Computed values

| formula | space group | case | method | remark | lowest stable charge [e] |
|---|---|---|---|---|---|
| tetragonal O₄SiZr | I4₁/amd, no. 141 | pair made of a missing silicon atom and a missing oxygen atom | HSE06 | v_O–v_Si can rearrange into a lower defect; shallow levels aren't counted | -3 |
| hafnon (HfO₄Si) | - | pair made of a boron substitutional on silicon and a boron substitutional on silicon | HSE06 | shallow levels aren't counted | -2 |
| TeZn | - | pair made of a nitrogen substitutional on tellurium and a chlorine substitutional on tellurium | HSE06 | the host may rearrange around Cl_Te–N_Te(-2); shallow levels aren't counted | -2 |
| monoclinic O₂Zr | - | pair made of a magnesium substitutional on zirconium and a germanium substitutional on zirconium | HSE06 | shallow levels aren't counted | -4 |